Simulation summary

Al4BaCaO8 [Imm2] was studied in DFT (r2SCAN) (remark: signs depend on the cell's orientation), where its piezo constant e15 equals 0.19 C/m2, its piezo constant e24 equals 0.05 C/m2, its piezo constant e31 equals -0.05 C/m2, its piezo constant e32 equals 0.14 C/m2 and its piezo constant e33 equals -1.25 C/m2.